DFT results

According to r2SCAN+rVV10 shifted to the HSE06 gap, C14H11F2N3S (space group P-1) has a n(589 nm) at 9° from the a axis of 1.67, a principal refractive index at 589 nm (40° from b) of 1.85 and a refractive index at 24° from [001] at a wavelength of 589 nm of 1.99.
At the r2SCAN+rVV10 shifted to the HSE06 gap level, TlAgPuCl5 (space group C2/c) shows a refractive index at 25° from [001] at a wavelength of 589 nm of 1.81, a n(589 nm) at 41° from the a axis of 1.86 and an index of refraction along b at a wavelength of 589 nm of 1.87.
At the r2SCAN+U shifted to the HSE06 gap level, MnScO3 (space group P21/c) shows a refractive index at 59° from [001] at a wavelength of 589 nm of 2.24, an index of refraction along b at a wavelength of 589 nm of 2.45 and a n(589 nm) at 29° from the a axis of 2.50.
According to r2SCAN+rVV10 shifted to the HSE06 gap, PuI2F (space group R3m) has an ordinary refractive index at 589 nm of 2.17 and a refractive index along the c axis at 589 nm of 2.18.